{"compound": "ScRhPt₂", "space_group": "P4/mmm", "system": "Hf substituting for Sc (Hf_Sc), 1 out of 8", "method": "r2SCAN+SOC", "remark": "doubtful: it includes the strain energy of another functional's geometry", "energy of substitution [eV]": -0.39}
{"compound": "gallium arsenide (GaAs)", "space_group": "P4₂/mnm", "system": "Ge substituting for As (Ge_As), 1 out of 16", "method": "vdW-DF-C09", "remark": "doubtful: it includes the strain energy of another functional's geometry", "energy of substitution [eV]": 1.09}
{"compound": "Hf₂PdCu₂", "space_group": "P4/mbm", "system": "Cd substituting for Pd (Cd_Pd), 1 out of 6", "method": "optB86b-vdW", "remark": "doubtful: it includes the strain energy of another functional's geometry", "energy of substitution [eV]": 0.93}
{"compound": "luzonite Cu₃AsS₄", "system": "Pd substituting for Cu (Pd_Cu) (site 1 of 2), 1 out of 15", "method": "r2SCAN+rVV10", "energy of substitution [eV]": 0.69}
{"compound": "Mg₂ZnO₃", "space_group": "P-3m1", "system": "Bi substituting for Zn (Bi_Zn), 1 out of 4", "method": "LAK", "remark": "doubtful: it includes the strain energy of another functional's geometry", "energy of substitution [eV]": 6.18}
{"compound": "Y₃Cu₂Ga₇", "space_group": "C2/m", "system": "Al substituting for Ga (Al_Ga) (7-fold site), 1 out of 21", "method": "hybrid DFT (HSE06)", "remark": "doubtful: it includes the strain energy of another functional's geometry", "energy of substitution [eV]": -0.03}
{"compound": "Ti5Mo3C2N2", "space_group": "C2", "system": "P substituting for C (next to 3 Mo and 3 Ti), 1 in 6", "method": "BEEF-vdW", "energy of substitution [eV]": 1.63}
{"compound": "BiAlF6", "space_group": "R-3", "system": "Sn substituting for Bi, 1 in 4", "method": "r2SCAN+rVV10", "energy of substitution [eV]": 0.91}
{"compound": "InGaAl₂P₄", "space_group": "I-4", "system": "Cd substituting for Al (Cd_Al) (site 2 of 2), 1 out of 10", "method": "r2SCAN+rVV10", "energy of substitution [eV]": 2.14}
{"compound": "SrScP", "space_group": "P4/nmm", "system": "S substituting for P (S_P), 1 out of 8", "method": "r2SCAN+rVV10", "energy of substitution [eV]": -0.80}
{"compound": "titanium monosulfide (TiS)", "space_group": "P-6m2", "system": "Cu substituting for Ti (Cu_Ti), 1 out of 18", "method": "hybrid DFT (HSE06)", "remark": "doubtful: it includes the strain energy of another functional's geometry", "energy of substitution [eV]": 3.81}
{"compound": "orthorhombic lanthanum tantalate", "system": "Ce substituting for Ta (Ce_Ta), 1 out of 4", "method": "PET-OMat-S (machine-learned potential)", "energy of substitution [eV]": 2.07}
{"compound": "La₃RhIn₃Si₂", "space_group": "P31m", "system": "Pb substituting for In (Pb_In), 1 out of 9", "method": "DFT (PBEsol)", "energy of substitution [eV]": 0.51}
{"compound": "rhombohedral GST-427", "system": "Bi substituting for Te (Bi_Te) (site 4 of 4), 1 out of 28", "method": "PET-OMAD-S (machine-learned potential)", "remark": "doubtful: it includes the strain energy of another functional's geometry", "energy of substitution [eV]": 0.86}
{"compound": "NbMo5", "space_group": "C2/m", "system": "Ta substituting for Nb, 1 in 6", "method": "DFT (r2SCAN)", "energy of substitution [eV]": -0.15}
{"compound": "Mg₂Cd₃Se₅", "space_group": "I-4m2", "system": "I substituting for Se (I_Se) (site 1 of 3), 1 out of 25", "method": "r2SCAN+rVV10", "remark": "doubtful: it includes the strain energy of another functional's geometry", "energy of substitution [eV]": 1.23}